Calculated properties

B3 Ni2 Pd16 (C2/m) was studied in r²SCAN, where its density equals 10.70 g/cc, its energy above the convex hull of competing phases equals 41 meV/atom, its energy of cohesion equals 4.61 eV atom⁻¹ and its D(E$_F$) equals 0.36 per eV per atom.

In1 Ti6 W1 (R-3m) was studied in r²SCAN, where its density equals 6.88 g/cc.